First-principles data

## TiHfSe4 in Imma
PBEsol results
volume of the unit cell: 549.5 Å³
number of atoms in the cell: 24
volume per atom: 22.90 Å³

## ZnFeMoO4 in Imma
r2SCAN+U results
unit cell volume (28 atoms): 318.1 Å³

## Li$_{2}$Se$_{2}$SnSrTe$_{2}$ in Fmm2
TM results
conventional cell volume: 877.8 Å³
number of formula units Z: 4
volume per atom: 27.43 Å³

## lead calcium oxide (PbCaO$_{2}$) in P$\bar{6}$m2
PBE results
unit cell volume (4 atoms): 64.43 Å³

## Hg in P63/mmc
PBEsol results
unit cell volume (2 atoms): 47.41 Å³

## scandium titanium nitride (ScTiN$_{2}$) in P4/mmm
PBEsol results
volume of the unit cell: 40.61 Å³
number of formula units Z: 1

## Ac2ZnIn in Fm-3m
r2SCAN results
cell volume V (16 atoms): 523.2 Å³

## GeN$_{4}$SiZn$_{2}$ in Pc
PET-OMat-S (machine-learned potential) results
unit cell volume: 178.3 Å³
number of atoms in the cell: 16